Calculations on the 155Gd Mössbauer resonance in Ga6Gd2Tc in Fm-3m with r2SCAN meta-GGA yield a δ(Gd) relative to the SmPd3 source of 0.65 mm/s and a Mössbauer quadrupole coupling of gadolinium of 0.00 mm/s. Calculations on the 155Gd Mössbauer spectrum of GdMo4C4 in I4/m with r2SCAN meta-GGA yield a δ(Gd) relative to the SmPd3 source of 0.62 mm/s, a Mössbauer quadrupole coupling of gadolinium of 2.63 mm/s, a principal component of the electric field gradient at the gadolinium site of 5.97 ×10²¹ V/m² and a (Vxx − Vyy)/Vzz at the Gd site of 0.01. With r2SCAN meta-GGA, we obtain for the 155Gd Mössbauer resonance in Gd3InN in Pm-3m a δ(Gd) relative to the SmPd3 source of 0.38 mm/s, a Mössbauer quadrupole coupling of gadolinium of -13.23 mm/s, a principal component of the electric field gradient at the gadolinium site of -30.1 ×10²¹ V/m² and a (Vxx − Vyy)/Vzz at the Gd site of 0.00. Calculations on the 155Gd Mössbauer resonance in gadolinium iron garnet (Fe5Gd3O12) with r2SCAN meta-GGA yield a δ(Gd) relative to the SmPd3 source of 0.57 mm/s, a Mössbauer quadrupole coupling of gadolinium of 3.41 mm/s, a principal component of the electric field gradient at the gadolinium site of 7.75 ×10²¹ V/m² and a (Vxx − Vyy)/Vzz at the Gd site of 0.86.